Li6S2Se (I4/mmm, No. 139) by GGA-PBEsol → conventional cell volume 285.5 Å³, number of formula units Z 2
Cs2SnCl4IBr (I4mm, No. 107) by LAK → conventional cell volume 622.3 Å³, number of atoms in the cell 18
Cd2Si2AsP3 (C2, No. 5) by r²SCAN → conventional cell volume 349.3 Å³, number of atoms in the cell 16, volume per atom 21.83 Å³
K2SrPbGe2O7 (P3, No. 143) by r²SCAN → conventional cell volume (Z = 1) 234.7 Å³
Li3Ag3Sn2 (Pmm2, No. 25) by GGA-PBE → conventional cell volume 147.2 Å³, number of formula units Z 1
Zr4CoNiPt2 (Pm, No. 6) by GGA-PBEsol → conventional cell volume 139.3 Å³, number of atoms in the cell 8
Rb3Mn2Br4Cl3 (Immm, No. 71) by r2SCAN+U+rVV10 → conventional cell volume (Z = 2) 721.0 Å³, volume per atom 30.04 Å³
C7H8S (P21/c, No. 14) by r2SCAN+rVV10 → conventional cell volume (64 atoms) 608.6 Å³
cinnabar-type mercuric oxide by BLYP+D3(BJ) → conventional cell volume 103.1 Å³, number of atoms in the cell 6, volume per atom 17.18 Å³
Y3GaAl3N7 (Cm, No. 8) by HSE → conventional cell volume (28 atoms) 376.0 Å³
CsKCd2As2 (C2/m, No. 12) by GGA-PBEsol → conventional cell volume 379.1 Å³, number of atoms in the cell 12
In2GaAl2N5 (R3m, No. 160) by r2SCAN+D3(BJ)-ATM → conventional cell volume (hexagonal axes) 375.8 Å³, number of formula units Z 3
In4PAs3 (Amm2, No. 38) by PET-MAD-S 1.6 (machine-learned potential) → conventional cell volume 443.5 Å³, number of formula units Z 2, volume per atom 27.72 Å³
PtTe (R-3m, No. 166) by r2SCAN+rVV10 → conventional cell volume (hexagonal axes) 285.5 Å³, number of formula units Z 6
Ta3AgAu2 (C2/m, No. 12) by vdW-DF-cx → conventional cell volume 204.3 Å³, number of atoms in the cell 12, volume per atom 17.02 Å³
TaV2N3 (P4/mmm, No. 123) by MACE-MPA-0 (machine-learned potential) → conventional cell volume (Z = 1) 66.66 Å³, volume per atom 11.11 Å³
Ta2S5 (I4/mmm, No. 139) by GGA-PBE → conventional cell volume (14 atoms) 481.1 Å³
BaOsPtO6 (P-31c, No. 163) by r²SCAN → conventional cell volume (18 atoms) 275.9 Å³
SnHf3O8 (Cmmm, No. 65) by PET-MAD-S 1.6+D3(BJ) (machine-learned potential) → conventional cell volume 296.5 Å³, number of formula units Z 2
Mg7NiMn6O14 (P4mm) by r2SCAN+U → conventional cell volume 281.4 Å³, number of formula units Z 1
AlB4P5 (R3m, No. 160) by TM → conventional cell volume (hexagonal axes) 387.5 Å³, number of formula units Z 3
Ti (Im-3m) by GFN1-xTB (tight binding) → conventional cell volume (2 atoms) 35.53 Å³
In4Bi3Sb (I4mm, No. 107) by GGA-PBEsol → conventional cell volume 461.6 Å³, number of formula units Z 2, volume per atom 28.85 Å³
Ge2Si (P3m1, No. 156) by SevenNet-l3i5 (machine-learned potential) → conventional cell volume (6 atoms) 135.0 Å³, volume per atom 22.49 Å³
LiCuSO4 (I-4, No. 82) by MACE-MPA-0 (machine-learned potential) → conventional cell volume (Z = 2) 179.2 Å³, volume per atom 12.80 Å³
Zr2FeGe (P21/m, No. 11) by HSEsol (remark: doubtful: it relaxed to a cell whose proportions differ from the given one's by over 8%) → conventional cell volume (Z = 2) 137.6 Å³, volume per atom 17.20 Å³
InAl2NSb2 (Cm, No. 8) by r²SCAN → conventional cell volume 279.1 Å³, number of atoms in the cell 12
hafnium tungstate (HfW2O8) (C2/m, No. 12) by HSE → conventional cell volume 370.9 Å³, number of formula units Z 2
CaCu2O2 (I41/amd, No. 141) by HSE → conventional cell volume (20 atoms) 267.2 Å³
Ba2SrTi3O9 (Amm2) by GGA-PBEsol → conventional cell volume (30 atoms) 371.8 Å³, volume per atom 12.39 Å³
TiWAl (P63/mmc) by DFT-LDA → conventional cell volume (6 atoms) 89.45 Å³
potassium tetrafluoroaluminate (KAlF4) (P4/mbm, No. 127) by r²SCAN → conventional cell volume (12 atoms) 155.5 Å³, volume per atom 12.96 Å³